Simulation summary

| Crystal | Symmetry | Functional | Average volume per atom [Å³/atom] |
|---|---|---|---|
| IrPdGe | P4/nmm, no. 129 | MS-PBEl | 15.4 |